First-principles data

DFT (PBEsol) gives ordered Mg$_{0.5}$Zn$_{0.5}$O [R3m, #160] (ε$_{biax}$ = -1% in the (0001) plane) a strain normal to the (0001) plane of 0.752 %.
r2SCAN meta-GGA gives NiAs-type PtSn [P63/mmc] (+0.75% biaxial strain in the (0001) plane) a strain normal to the (0001) plane of -0.408 %.